{"compound": "monoclinic C14H24", "space_group": "C2/m", "method": "HSE06+D3", "formation energy [eV per atom]": -0.12}
{"compound": "a-W50Nb32Ni18", "method": "r²SCAN", "remark": "a learned potential made the glass; some cells are partly ordered; this method failed its lab check", "total thermal conductivity at 300 K [W/(m K)]": 6.25, "electronic thermal conductivity at 300 K [W/(m K)]": 5.66, "vibrational thermal conductivity at 300 K [W/(m K)]": 0.60}
{"compound": "triclinic Li2UMo2O10 (lithium uranium molybdenum oxide)", "space_group": "P-1", "method": "HSE06", "theoretical band gap [eV]": 4.62}
{"compound": "AcRh3Sn2", "space_group": "P6/mmm", "method": "r²SCAN", "reflectance (450 nm) [%]": 45, "reflectance (550 nm) [%]": 52, "reflectance (633 nm) [%]": 66, "reflectance (650 nm) [%]": 65}
{"compound": "tetragonal TaMoNi14 intermetallic", "space_group": "P4/mmm", "method": "r2SCAN + SOC", "spin magnetisation [T]": 0.27}
{"compound": "BiInSe3", "space_group": "R3m", "method": "r2SCAN+rVV10", "bulk modulus [GPa]": 35}
{"compound": "Rh4TiAl5", "space_group": "P4/mmm", "method": "PET-OMat-S (machine-learned potential)", "bulk modulus [GPa]": 160}
{"compound": "orthorhombic LaCu intermetallic", "space_group": "Cmcm", "method": "BEEF-vdW", "density of states within about 0.2 eV of the Fermi level [states/eV per atom]": 1.011, "mean Fermi velocity [10⁵ m/s]": 2.645}
{"compound": "tetragonal Fr2MnI2Cl4", "space_group": "I4/mmm", "method": "r2SCAN+SOC", "theoretical band gap [eV]": 0.00}
{"compound": "orthorhombic Sm2CrNiSi4 (samarium chromium nickel silicide)", "space_group": "Pmmn", "system": "(001) facet", "method": "r²SCAN", "surface energy [J/m²]": 1.71}
{"compound": "Ba4BiTeSBr", "space_group": "I-4m2", "method": "r²SCAN", "hole mass (harmonic mean over directions) [m_e]": 0.390}
{"compound": "YPd9In2", "space_group": "P4/mmm", "system": "neutral In vacancy, 24-atom cell", "method": "PBEsol", "density of states within about 0.4 eV of the Fermi level [states/eV per atom]": 0.843}
{"compound": "rhombohedral Rb2SrMgI6 (rubidium strontium magnesium iodide)", "space_group": "R-3", "method": "r2SCAN+rVV10", "field gradient Vzz (Rb) [×10²¹ V/m²]": 1.98, "field gradient's asymmetry (Rb)": 0.00, "quadrupole coupling size (Rb) [MHz]": 6.40, "highest NQR line (Rb) [MHz]": 3.20, "field gradient Vzz (Sr) [×10²¹ V/m²]": 1.51, "field gradient's asymmetry (Sr)": 0.00}
{"compound": "melt-quenched amorphous Ge25Sb9Se61Te5", "method": "r2SCAN+rVV10", "remark": "a learned potential made the glass; this method failed its lab check; its conductivities tend to be low", "Allen-Feldman thermal conductivity (600 K) [W/(m K)]": 0.146}
{"compound": "UHfTa2C4", "space_group": "R3m", "system": "(01-18) surface", "method": "r²SCAN", "surface energy [J/m²]": 1.64}
{"compound": "rhombohedral CsCeIn2I6 (cesium cerium indium iodide)", "space_group": "R3", "method": "r2SCAN+U", "nearest neighbours (Ce–I) [Å]": 3.15, "nearest neighbours (In–I) [Å]": 3.39, "nearest neighbours (Cs–I) [Å]": 3.81}